We ran r2SCAN+rVV10 on orthorhombic NbSe5 (Cmcm, #63) and found that its imaginary part of the dielectric constant due to interband transitions at 0.5 eV is 36, its imaginary part of the dielectric constant due to interband transitions at 0.75 eV is 28, its imaginary part of the dielectric constant due to interband transitions at 1 eV is 16, its imaginary part of the dielectric constant due to interband transitions at 1.25 eV is 12, its imaginary part of the dielectric constant due to interband transitions at 1.5 eV is 12 and its imaginary part of the dielectric constant due to interband transitions at 2 eV is 7.0. We ran HSE06 + spin-orbit coupling on CB electrons in trigonal Sn2TeS6 (P-31m, #162) and found that its thermopower S with 1e+18 carriers/cm³ at 900 K is -725 μV K⁻¹, its thermopower S with 1e+19 carriers/cm³ at 900 K is -529 μV K⁻¹, its thermopower S with 1e+20 carriers/cm³ at 900 K is -332 μV K⁻¹ and its thermopower S with 1e+21 carriers/cm³ at 900 K is -146 μV K⁻¹. When AlIrO4 (Cmmm) is calculated with r²SCAN, the stiffness coefficient c44 is 162 GPa, the stiffness coefficient c55 is 110 GPa and the stiffness coefficient c66 is 56.5 GPa. When tetragonal CaTiO3 (I4/mcm) is calculated with MACE-MPA-0 (machine-learned potential) (remark: without LO-TO splitting), the highest-frequency Γ mode without LO–TO splitting is 816 cm-1. We ran r²SCAN on LiFeN (Pnma) and found that its electron effective mass along the c axis is 0.40 m0, its a-axis electron effective mass is 0.90 m0 and its electron m* (∥ b) is 1.4 m0. We ran HSE on triclinic C17H14FIO2S (P-1, #2) and found that its calculated lowest direct bandgap is 3.51 eV, its calculated Eg (with SOC) is 3.49 eV and its calculated minimum direct band gap with spin-orbit coupling is 3.49 eV. We ran HSE on perovskite CdVO3 (Pnma) and found that its calculated lowest direct bandgap is 1.94 eV. When rhombohedral ordered Al0.5Ga0.5 (R-3m, #166) (-1% isotropic strain within the (0001) plane) is calculated with r²SCAN, the calculated Eg is 0.0 eV. When cubic MoN2 (Fd-3m, #227) is calculated with r²SCAN, the ρ is 2.69 g/cm³ and the energy above the convex hull of competing phases is 310 meV/atom. When Sm7Rh3 (P63mc) is calculated with r²SCAN, the modulus of rigidity is 19.8 GPa, the Young's modulus is 52.8 GPa, the Poisson ratio is 0.33, the ρ is 8.36 g/cm³, the hydrostatic bulk modulus is 52.8 GPa and the universal anisotropy index A^U is 0.15. When cubic Li2ZnSn (Fm-3m, #225) is calculated with r²SCAN, the density of states at the Fermi energy is 0.27 per eV per atom. When tetragonal SrMnPdAs2 (I-4m2, #119) is calculated with r²SCAN (remark: metallic, and in good metals electrons carry most of the heat), the ratio of bulk modulus to shear modulus is 2.41, the compressional wave velocity is 3.86 km/s, the transverse sound velocity is 2.00 km/s, the mean sound velocity vm is 2.24 km/s, the characteristic Debye temperature Θ is 242 K and the theoretical minimum κL is 0.58 W/m·K.